PET-MAD-S 1.6 (machine-learned potential) run on trigonal Hf3TiC2S2 in P3m1, #156 finished: unit cell volume = 114.7 Å³, number of formula units Z = 1, volume per atom = 14.34 Å³
r2SCAN+rVV10 run on triclinic NbSe2IBr in P-1, #2 finished: conventional cell volume = 280.4 Å³, number of formula units Z = 2
MS-PBEl run on tetragonal Rb2TeO2F4 in I4/m, #87 finished: cell volume = 387.1 Å³, number of formula units Z = 2
r2SCAN run on monoclinic La4Zn4Al3In in Pm, #6 finished: unit cell volume = 284.1 Å³, number of formula units Z = 1